Simulation summary

Within r²SCAN, V2Si (space group Pnma) is found to have a partial DOS of V 3d states at EF per eV and V atom of 0.67 and a partial DOS of Si 3p states at EF per eV and Si atom of 0.086.
Within r²SCAN, MoIrPt2 (space group Pmm2) is found to have a partial DOS of Mo 4d states at EF per eV and Mo atom of 0.93, a partial DOS of Ir 5d states at EF per eV and Ir atom of 0.56 and a partial DOS of Pt 5d states at EF per eV and Pt atom of 0.48.
La4PtTe3 (space group Cmmm) was studied in r2SCAN+rVV10, where its partial DOS of La 5d states at EF per eV and La atom equals 0.94, its partial DOS of La 4f states at EF per eV and La atom equals 0.10, its partial DOS of Pt 5d states at EF per eV and Pt atom equals 0.10, its partial DOS of Te 5s states at EF per eV and Te atom equals 0.005 and its partial DOS of Te 5p states at EF per eV and Te atom equals 0.082.
NbCo6Ga5 (space group Cmmm) was studied in r²SCAN, where its partial DOS of Nb 4d states at EF per eV and Nb atom equals 0.44, its partial DOS of Co 3d states at EF per eV and Co atom equals 0.41, its partial DOS of Ga 4s states at EF per eV and Ga atom equals 0.021 and its partial DOS of Ga 4p states at EF per eV and Ga atom equals 0.13.
Ti3Ni (space group Pm-3n) was studied in r²SCAN, where its partial DOS of Ti 3d states at EF per eV and Ti atom equals 0.90 and its partial DOS of Ni 3d states at EF per eV and Ni atom equals 0.32.
CuAg2Zn3 (space group Cmmm) was studied in r²SCAN, where its partial DOS of Cu 3d states at EF per eV and Cu atom equals 0.060, its partial DOS of Ag 4d states at EF per eV and Ag atom equals 0.032 and its partial DOS of Zn 3d states at EF per eV and Zn atom equals 0.004.
CuZnF6 (space group P-31c) was studied in r²SCAN, where its partial DOS of Cu 3d states at EF per eV and Cu atom equals 0.45, its partial DOS of Zn 3d states at EF per eV and Zn atom equals 0.23 and its partial DOS of F 2p states at EF per eV and F atom equals 0.23.
Within r²SCAN, CaPdZn (space group P-62m) is found to have a partial DOS of Ca 3d states at EF per eV and Ca atom of 0.28, a partial DOS of Pd 4d states at EF per eV and Pd atom of 0.093 and a partial DOS of Zn 3d states at EF per eV and Zn atom of 0.005.
Within r²SCAN, NiPt8 (space group I4/mmm) is found to have a partial DOS of Ni 3d states at EF per eV and Ni atom of 0.64 and a partial DOS of Pt 5d states at EF per eV and Pt atom of 0.82.
Within r²SCAN, Ca2AuZn7 (space group P-4m2) is found to have a partial DOS of Ca 3d states at EF per eV and Ca atom of 0.67, a partial DOS of Au 5d states at EF per eV and Au atom of 0.068 and a partial DOS of Zn 3d states at EF per eV and Zn atom of 0.007.
Within r²SCAN, Y5Rh2Sb (space group I4/mcm) is found to have a partial DOS of Y 4d states at EF per eV and Y atom of 0.95, a partial DOS of Rh 4d states at EF per eV and Rh atom of 0.41, a partial DOS of Sb 5s states at EF per eV and Sb atom of 0.011 and a partial DOS of Sb 5p states at EF per eV and Sb atom of 0.16.
Within r²SCAN, Au6Ga2Al (space group P-62m) is found to have a partial DOS of Au 5d states at EF per eV and Au atom of 0.087, a partial DOS of Ga 4s states at EF per eV and Ga atom of 0.13, a partial DOS of Ga 4p states at EF per eV and Ga atom of 0.32 and a partial DOS of Al 3p states at EF per eV and Al atom of 0.22.
MgZrGe (space group Pnma) was studied in r²SCAN, where its partial DOS of Zr 4d states at EF per eV and Zr atom equals 0.77, its partial DOS of Ge 4s states at EF per eV and Ge atom equals 0.010 and its partial DOS of Ge 4p states at EF per eV and Ge atom equals 0.15.
Within r²SCAN, URu2Rh (space group P4/mmm) is found to have a partial DOS of U 6d states at EF per eV and U atom of 0.27, a partial DOS of U 5f states at EF per eV and U atom of 0.85, a partial DOS of Ru 4d states at EF per eV and Ru atom of 0.51 and a partial DOS of Rh 4d states at EF per eV and Rh atom of 0.35.
HoZnSn2 (space group P4/nmm) was studied in r²SCAN, where its partial DOS of Ho 5d states at EF per eV and Ho atom equals 0.61, its partial DOS of Zn 3d states at EF per eV and Zn atom equals 0.010, its partial DOS of Sn 5s states at EF per eV and Sn atom equals 0.041 and its partial DOS of Sn 5p states at EF per eV and Sn atom equals 0.34.
Sr2GaSnBi (space group Pmmn) was studied in r2SCAN+rVV10, where its partial DOS of Bi 6p states at EF per eV and Bi atom equals 0.25.
Within r²SCAN, Fe4GaAl3 (space group Pmmm) is found to have a partial DOS of Fe 3d states at EF per eV and Fe atom of 0.33, a partial DOS of Ga 4s states at EF per eV and Ga atom of 0.006, a partial DOS of Ga 4p states at EF per eV and Ga atom of 0.083 and a partial DOS of Al 3p states at EF per eV and Al atom of 0.073.
Mg3Pt4B3 (space group I-43d) was studied in r²SCAN, where its partial DOS of Pt 5d states at EF per eV and Pt atom equals 0.082 and its partial DOS of B 2p states at EF per eV and B atom equals 0.16.
Within r²SCAN, ZrMnSi (space group Pnma) is found to have a partial DOS of Zr 4d states at EF per eV and Zr atom of 0.33, a partial DOS of Mn 3d states at EF per eV and Mn atom of 0.29 and a partial DOS of Si 3p states at EF per eV and Si atom of 0.053.
Within r²SCAN, ScZrFe2Si2C (space group Cm) is found to have a partial DOS of Sc 3d states at EF per eV and Sc atom of 0.49, a partial DOS of Zr 4d states at EF per eV and Zr atom of 0.55, a partial DOS of Fe 3d states at EF per eV and Fe atom of 0.69, a partial DOS of Si 3p states at EF per eV and Si atom of 0.11 and a partial DOS of C 2p states at EF per eV and C atom of 0.069.
Within r²SCAN, La2Ag4ZnAl3 (space group P-4m2) is found to have a partial DOS of La 5d states at EF per eV and La atom of 1.49, a partial DOS of La 4f states at EF per eV and La atom of 0.10, a partial DOS of Ag 4d states at EF per eV and Ag atom of 0.086, a partial DOS of Zn 3d states at EF per eV and Zn atom of 0.010 and a partial DOS of Al 3p states at EF per eV and Al atom of 0.78.
Y3Sc4Rh4 (space group Immm) was studied in r²SCAN, where its partial DOS of Y 4d states at EF per eV and Y atom equals 0.60, its partial DOS of Sc 3d states at EF per eV and Sc atom equals 0.78 and its partial DOS of Rh 4d states at EF per eV and Rh atom equals 0.19.
Sr3Ag2Ge4 (space group C2/m) was studied in r²SCAN, where its partial DOS of Sr 4d states at EF per eV and Sr atom equals 0.48, its partial DOS of Ag 4d states at EF per eV and Ag atom equals 0.073, its partial DOS of Ge 4s states at EF per eV and Ge atom equals 0.023 and its partial DOS of Ge 4p states at EF per eV and Ge atom equals 0.48.
Within r²SCAN, Pd8Zn2P (space group P4/mmm) is found to have a partial DOS of Pd 4d states at EF per eV and Pd atom of 0.55, a partial DOS of Zn 3d states at EF per eV and Zn atom of 0.017 and a partial DOS of P 3p states at EF per eV and P atom of 0.37.
Within r²SCAN, Hf2MoSn (space group P4/mmm) is found to have a partial DOS of Hf 5d states at EF per eV and Hf atom of 0.50, a partial DOS of Mo 4d states at EF per eV and Mo atom of 0.25, a partial DOS of Sn 5s states at EF per eV and Sn atom of 0.021 and a partial DOS of Sn 5p states at EF per eV and Sn atom of 0.13.
Within r²SCAN, YNiBN (space group P4/nmm) is found to have a partial DOS of Y 4d states at EF per eV and Y atom of 0.36, a partial DOS of Ni 3d states at EF per eV and Ni atom of 0.46, a partial DOS of B 2p states at EF per eV and B atom of 0.24 and a partial DOS of N 2p states at EF per eV and N atom of 0.12.
Within r2SCAN+U, BiU3O4 (space group P4/mmm) is found to have a partial DOS of Bi 6s states at EF per eV and Bi atom of 0.008, a partial DOS of Bi 6p states at EF per eV and Bi atom of 0.45, a partial DOS of U 6d states at EF per eV and U atom of 0.091, a partial DOS of U 5f states at EF per eV and U atom of 0.69 and a partial DOS of O 2p states at EF per eV and O atom of 0.032.
Within r²SCAN, MgPt4Cu3 (space group Pmma) is found to have a partial DOS of Pt 5d states at EF per eV and Pt atom of 0.46 and a partial DOS of Cu 3d states at EF per eV and Cu atom of 0.20.
Y2Ni4Ge3P (space group P4mm) was studied in r²SCAN, where its partial DOS of Y 4d states at EF per eV and Y atom equals 0.58, its partial DOS of Ni 3d states at EF per eV and Ni atom equals 0.65, its partial DOS of Ge 4s states at EF per eV and Ge atom equals 0.037, its partial DOS of Ge 4p states at EF per eV and Ge atom equals 0.30 and its partial DOS of P 3p states at EF per eV and P atom equals 0.19.
ScRuSb (space group Pnma) was studied in r²SCAN, where its partial DOS of Sc 3d states at EF per eV and Sc atom equals 0.22, its partial DOS of Ru 4d states at EF per eV and Ru atom equals 0.26, its partial DOS of Sb 5s states at EF per eV and Sb atom equals 0.005 and its partial DOS of Sb 5p states at EF per eV and Sb atom equals 0.093.
Within r²SCAN, CaCuAg (space group P21/c) is found to have a partial DOS of Ca 3d states at EF per eV and Ca atom of 0.43, a partial DOS of Cu 3d states at EF per eV and Cu atom of 0.068 and a partial DOS of Ag 4d states at EF per eV and Ag atom of 0.033.
Within r²SCAN, La3CoAg2 (space group Cmmm) is found to have a partial DOS of La 5d states at EF per eV and La atom of 0.94, a partial DOS of La 4f states at EF per eV and La atom of 0.094, a partial DOS of Co 3d states at EF per eV and Co atom of 0.35 and a partial DOS of Ag 4d states at EF per eV and Ag atom of 0.034.